First-principles data

Sr4SSe3 [P4/mmm] by DFT-PBEsol => lowest optical phonon at the zone centre (negative if imaginary) 50.18 cm⁻¹, mean electronic relative permittivity 5.282, mean linear thermal expansion coefficient at 300 K 14.46 10⁻⁶/K, thermal expansion coefficient across the c axis at 300 K 15.09 10⁻⁶/K, thermal expansion coefficient along the c axis at 300 K 13.18 10⁻⁶/K, mean Grüneisen parameter at 300 K 1.477
SnTe2 (tin telluride) [Pbca] by r2SCAN+rVV10 => absorption of a small sphere in water (400 to 700 nm) 9.3 μm²/μm³, absorption of a small sphere in water (700 to 1350 nm) 4.1 μm²/μm³
Ca-Cu-Zn compound Ca2Cu15Zn2 [R-3m] by DFT-r2SCAN => mean Bader charge (Ca) 1.40 e, mean Bader charge (Cu) -0.21 e, mean Bader charge (Zn) 0.16 e
amorphous Co58B33Mn9 by DFT-r2SCAN (remark: a learned potential made the glass) => harmonic heat capacity (100 K) 0.213 J/(g K), harmonic heat capacity (150 K) 0.321 J/(g K), harmonic heat capacity (200 K) 0.394 J/(g K), harmonic heat capacity (250 K) 0.443 J/(g K), harmonic heat capacity (300 K) 0.476 J/(g K), harmonic heat capacity (400 K) 0.517 J/(g K)
viitaniemiite (NaCaAl(PO4)(OH)F2) by DFT-r2SCAN => formation energy -2.95 eV per atom
Hf5Sb9 (hafnium antimonide) [P4/n], (001) surface, slab: large by RPBE => adsorption energy of F by RPBE -0.832 eV
Pt5Cu3 [P1] by DFT-r2SCAN => resistivity times mean free path along worst axis 15.6 ×10⁻¹⁶ Ω m²
MgRhSb [F-43m] by DFT-r2SCAN => interband ε2 (0.5 eV) 46, interband ε2 (0.75 eV) 18, interband ε2 (1 eV) 7.4, interband ε2 (1.25 eV) 4.5, interband ε2 (1.5 eV) 3.3, interband ε2 (2 eV) 7.5
Ag2GaBO4 [I-4] by r2SCAN shifted to the HSE06 gap => refractive index at long wavelengths 2.02, electronic permittivity 4.06, refractive index at 589 nm 2.09, birefringence at long wavelengths 0.016, birefringence at 589 nm 0.021, onset of direct absorption at 1 per μm 2.59 eV
ScVCl6 (scandium vanadium chloride) [C2/c] by r2SCAN+U+rVV10 shifted to the HSE06 gap => refractive index at 589 nm (along c) 1.89, refractive index at 589 nm (along a) 1.95, refractive index at 589 nm (along b) 1.95
Ca2Te5Cl2 [Cmcm] by rev-vdW-DF2 => volume 29.2 Å³ per atom
film of cubic CsHgF3(110) on β-ZrMo2O8(001) by r2SCAN+rVV10 => work of separation 0.860 J/m², shortest distance across 2.04 Å, interface dipole -0.834 eV
HfZrTiN3 (hafnium zirconium titanium nitride) [P-3m1] by DFT-HSE06 => calculated band gap 0.00 eV
AlPS2Se2 [P1] by evGW0@r2SCAN => calculated band gap 3.15 eV
YSc3O6 (yttrium scandium oxide) [Ia-3], interstitial H atom (H_i), under the most favorable growth conditions for the defect by r2SCAN with HSE06 band edges => formation energy with Fermi level at valence band top (charge +1) -1.76 eV, formation energy with Fermi level at valence band top (charge -1) 5.12 eV
Pb(OH)Cl [Pnma] by DFT-r2SCAN => mean on site force constant (Pb) 94 N/m, mean on site force constant (O) 346 N/m, mean on site force constant (H) 277 N/m, mean on site force constant (Cl) 30 N/m